Computed values

The C_O–W_Hf complex in monoclinic hafnium dioxide (P2₁/c) was studied in r²SCAN (remark: the host may rearrange around C_O–W_Hf(+7); C_O–W_Hf(+7) may not be converged; C_O–W_Hf can rearrange into a lower defect), where its complex binding energy for C_O⁵⁺ + W_Hf²⁺ → (C_O–W_Hf)⁷⁺ (isolated defects minus complex) equals -1.46 eV. monoclinic Rb₂SrP₂O₇ (C2/c) was studied in r²SCAN, where its main component Vzz of the EFG tensor at Rb equals -3.62 ×10²¹ V/m², its quadrupole asymmetry parameter for rubidium equals 0.21, its magnitude of CQ(Rb) equals 11.7 MHz, its highest Rb NQR frequency equals 5.89 MHz, its main component Vzz of the EFG tensor at Sr equals -2.33 ×10²¹ V/m² and its quadrupole asymmetry parameter for strontium equals 0.96. tetragonal TaCu₃Zn₂ (P4/mmm) was studied in r²SCAN, where its R(450 nm) equals 35 %, its R(550 nm) equals 54 %, its R(633 nm) equals 76 % and its R(650 nm) equals 78 %. Within r²SCAN with HSE06 band edges, Sb on Ga2AsP(001) (remark: this method failed a lab check: a barrier's change between two contacts on one III–V crystal; this method failed a lab check: a barrier's change between two nitrides or other such compounds on Si or Ge) is found to have an electron injection barrier of 1.21 eV and a hole injection barrier of 0.59 eV. rhombohedral VP₂Se₆ (R3) was studied in r²SCAN+rVV10 (remark: has imaginary modes), where its frequency of the most unstable phonon mode equals -212 cm^-1. hexagonal WSe₂(0001) deposited on orthorhombic PtF₄(110) was studied in r²SCAN+rVV10, where its ideal work of separation equals 0.396 J/m^2, its minimum atom–atom distance between film and substrate equals 2.78 Å and its interface dipole equals -3.59 eV. N-type carriers in monoclinic SrSnS₂ (P2₁/c) was studied in r²SCAN + SOC, where its Seebeck coefficient at 600 K and a carrier concentration of 1e+18 cm⁻³ equals -568 uV/K, its Seebeck coefficient at 600 K and a carrier concentration of 1e+19 cm⁻³ equals -372 uV/K, its Seebeck coefficient at 600 K and a carrier concentration of 1e+20 cm⁻³ equals -190 uV/K and its Seebeck coefficient at 600 K and a carrier concentration of 1e+21 cm⁻³ equals -63 uV/K. Within r²SCAN+U, tetragonal Mg₃₀MnTiO₃₂ (P4/mmm) is found to have a bulk modulus divided by modulus of rigidity of 1.39, a longitudinal acoustic velocity of 9.37 km/s, a sound velocity vT (shear mode) of 5.68 km/s, an average speed of sound of 6.27 km/s, a Debye temperature of 884 K and a theoretical minimum κL of 2.6 W/(m K). N-type carriers in melilite-type Na₂ZnV₂O₇ was studied in HSE06 + SOC (remark: The electrons are so heavy that they may hop rather than move in bands, which the calculation assumes), where its peak thermoelectric power factor per relaxation time at 300 K equals 7.6 ×10¹⁰ W/(m K² s), its peak thermoelectric power factor per relaxation time at 600 K equals 6.4 ×10¹⁰ W/(m K² s) and its peak thermoelectric power factor per relaxation time at 900 K equals 5.7 ×10¹⁰ W/(m K² s). Within r²SCAN, rhombohedral SrCaNI (R3m) is found to have a lowest optical-branch frequency at the BZ center (negative for an imaginary mode) of 71.45 cm^-1, an orientation-averaged phonon thermal conductivity at 300 K of 3.002 W/(m K), a lattice thermal conductivity κ⊥ (normal to c) at 300 K of 3.465 W/(m K), a c-axis component of the lattice thermal conductivity tensor at 300 K of 2.075 W/(m K) and an isotropic average of the lattice thermal conductivity tensor at 300 K in the absence of isotopic disorder of 3.007 W/(m K). Within r²SCAN, the (331) face of cubic triiron silicide (Fm-3m) is found to have a work function φ of 4.34 eV. Within HSE06, the (001) surface of Cd4TeSe2S (I-42m) (ending in half a plane of Cd over 2 Se, from the bulk band edges) is found to have a surface ionization potential of 5.87 eV. triclinic C₃₄H₂₂N₄O₈ (P-1) was studied in r²SCAN+rVV10, where its electron effective mass for density of states calculations equals 11 m_0, its effective density of states at the conduction band edge at 300 K equals 9.1e+20 per cm³, its energy difference between the first and second conduction bands equals 0.05 eV, its mh* equals 17 m_0, its valence band DOS mass equals 9.2 m_0 and its effective valence band density of states (300 K) equals 7e+20 per cm³. Within r²SCAN+rVV10, the interface between Ti(0001) and YPO₄(100) (zircon structure) (remark: this method failed its lab check) is found to have an ideal work of separation of 1.50 J/m^2, a Wad (capped at 2γ_metal) of 1.50 J/m^2 and a Young contact angle θY of 112 °. monoclinic InSbTe₃ (P2₁/m) was studied in GGA-PBEsol, where its B0 equals 25 GPa. Within r²SCAN, rhombohedral Li₃SrOsN₃ (R-3) is found to have a heat of formation of -0.55 eV atom⁻¹. Within MS2, tetragonal BaPdGa₆ (P4/mmm) (remark: doubtful) is found to have an electronic DOS in a window of about ±0.2 eV centered on the Fermi energy of 0.349 states/eV per atom. Within dielectric-dependent PBE0, an amorphous Ga₀.₈Mg₀.₂O₁.₀₂N₀.₂₅/4H-SiC gate stack (remark: a learned potential made the glass) is found to have a calculated band-gap energy of the gate insulator of 3.982 eV. Within r²SCAN+rVV10, the 99Ru Mössbauer spectrum of trigonal NaAgRuBr₆ (P-31c) is found to have a Ru isomer shift δ (vs. Ru metal) of -0.53 mm/s, an e²qQ for Ru of 1.39 mm/s, a main component Vzz of the EFG tensor at Ru of 18.0 ×10²¹ V/m² and a quadrupole asymmetry parameter for ruthenium of 0.08. Within r²SCAN+rVV10, monoclinic Tl₂SmDyS₄ (P2/m) is found to have a mean atomic volume of 26.2 Å³/atom. Within r²SCAN, cubic NbNiRhIn (F-43m) is found to have a net spin moment of 0.24 μB/atom. Within r²SCAN, the (110) face of orthorhombic ZnAlON (Pmc2₁) (ZnAlON termination above ZnAlON, from the bulk band edges) is found to have an E_vac − E_CBM of 3.42 eV. CaAuF6 (P-1) was studied in r²SCAN, where its avg. Bader vol. (Ca) equals 11.9 Å3, its avg. Bader vol. (Au) equals 13.2 Å3 and its avg. Bader vol. (F) equals 14.5 Å3. Within r²SCAN, orthorhombic Zn₂BeO₃ (Imm2) is found to have an upper bound on the polarization switching barrier of 428 meV atom⁻¹ and a nonpolar reference energy per atom above the polar state of 333 meV atom⁻¹.